Ti2Al3Pt3 intermetallic (R-3m), superlattice with a 1 + 1 repeat | PBEsol+DMFT | electronic specific-heat coefficient γ: 13.144 mJ/(mol K²)
tantalum vanadium germanide (TaVGe) (Fmmm) | PBEsol+DMFT | electronic specific-heat coefficient γ: 8.139 mJ/(mol K²)
Pd2Ni3In2 intermetallic (C2/m) | PBEsol+DMFT | electronic specific-heat coefficient γ: 18.627 mJ/(mol K²)
lanthanum manganese silicide (LaMnSi3) (I4mm) | PBEsol+DMFT | electronic specific-heat coefficient γ: 6.795 mJ/(mol K²)